Within r²SCAN+rVV10, V2SrTl4O8 (space group C2, monoclinic) is found to have a unit cell volume of 525.9 Å³, a number of atoms in the cell of 30 and a volume per atom of 17.53 Å³.
Bi2Mg2Ca (space group P-3m1, trigonal) was studied in hybrid DFT (HSE06), where its unit cell volume (5 atoms) equals 150.6 Å³ and its volume per atom equals 30.12 Å³.
Within DFT (r2SCAN), SnGe3 (space group P-3m1) is found to have a unit cell volume (8 atoms) of 206.5 Å³.
Within r²SCAN+rVV10, Cs2AgFeBr6 (space group R-3m) is found to have a unit cell volume (hexagonal axes, 60 atoms) of 1889 Å³ and a volume per atom of 31.49 Å³.